Fm-3m Al(110) on top of R-3m TlSbTe2(10-14) was studied in r2SCAN+rVV10, where its shortest distance across equals 2.72 Å and its interface dipole equals 0.171 eV.
Within r2SCAN+rVV10 with HSE06 band edges, 1L-WSSe (Se side down) contacted by AuIn2(111) (remark: this method failed a lab check: a barrier's change between two contacts, against spectra) is found to have an electron barrier of 0.835 eV and a hole barrier of 1.095 eV.